First-principles data

crystal & symmetry & functional & result \\
\hline
MgCu5Cd4 & P4/mmm & DFT-r2SCAN & ratio of the second-largest to the largest principal plasma energy 1; solar absorptivity of a planar surface 20 %; light transmittance τ$_{v}$ of a layer of thickness 10 nm under daylight illumination 41 %; plasmonic FOM (−Re ε/Im ε) at 633 nm 2.18; reflectance at 633 nm 77 %; polarization-dependent reflectance difference (633 nm) 0 points \\
Cu3Ge15O26 & P1 & DFT-r2SCAN & ratio of the second-largest to the largest principal plasma energy 0.72; solar absorptivity of a planar surface 75 %; light transmittance τ$_{v}$ of a layer of thickness 200 nm under daylight illumination 2 %; plasmonic FOM (−Re ε/Im ε) at 555 nm 0.00; reflectance at 555 nm 21 %; polarization-dependent reflectance difference (555 nm) 8 points \\
filled beta-manganese Co$_{2}$Mo$_{3}$N & - & DFT-r2SCAN & ratio of the second-largest to the largest principal plasma energy 1; solar absorptivity of a planar surface 36 %; light transmittance τ$_{v}$ of a layer of thickness 10 nm under daylight illumination 12 %; plasmonic FOM (−Re ε/Im ε) at 633 nm 0.00; reflectance at 633 nm 63 %; polarization-dependent reflectance difference (633 nm) 0 points \\
Ru5Si3 & Pbam & DFT-r2SCAN & ratio of the second-largest to the largest principal plasma energy 0.62; solar absorptivity of a planar surface 41 %; light transmittance τ$_{v}$ of a layer of thickness 10 nm under daylight illumination 18 %; plasmonic FOM (−Re ε/Im ε) at 633 nm 0.00; reflectance at 633 nm 56 %; polarization-dependent reflectance difference (633 nm) 5 points \\
Sc4AsSe2 & Cmcm & DFT-r2SCAN & ratio of the second-largest to the largest principal plasma energy 0.90; solar absorptivity of a planar surface 51 %; light transmittance τ$_{v}$ of a layer of thickness 200 nm under daylight illumination 0.00 %; plasmonic FOM (−Re ε/Im ε) at 555 nm 0.03; reflectance at 555 nm 42 %; polarization-dependent reflectance difference (555 nm) 14 points \\
CuSb$_{2}$Y & P4/nmm, tetragonal & DFT-r2SCAN & ratio of the second-largest to the largest principal plasma energy 1; solar absorptivity of a planar surface 45 %; light transmittance τ$_{v}$ of a layer of thickness 10 nm under daylight illumination 26 %; plasmonic FOM (−Re ε/Im ε) at 633 nm 0.00; reflectance at 633 nm 50 %; polarization-dependent reflectance difference (633 nm) 4 points \\